DFT results

According to r²SCAN+rVV10, CsVS2 (C2/c) has a vibrational contribution to the entropy at 50 K of 25.6 J/(mol K), a vibrational contribution to the entropy at 100 K of 58.4 J/(mol K), a vibrational contribution to the entropy at 200 K of 106.8 J/(mol K), a vibrational contribution to the entropy at 298 K of 140.4 J/(mol K), a vibrational contribution to the entropy at 600 K of 206.0 J/(mol K) and a vibrational contribution to the entropy at 1000 K of 256.0 J/(mol K).

At the r2SCAN level, Rb₅IrO₆ (C2/m, No. 12) shows an energy above the ground-state hull of 1 meV atom⁻¹, a cohesive energy of the solid of 3.61 eV per atom, a DOS at EF of 0.59 per eV per atom, a bare Sommerfeld coefficient of 16.8 mJ/(mol K²), a crystallographic density Dx of 5.23 g cm⁻³ and a formation energy per atom including spin-orbit coupling of -1.293 eV per atom.